When a (111)-oriented Mn2Co21B6 surface (space group Fm-3m) (slab: large) is calculated with learned potential, on a structure that it relaxed and DFT didn't, the ΔE_O* (MLFF energy and relaxation, not DFT-relaxed) is -0.76 eV.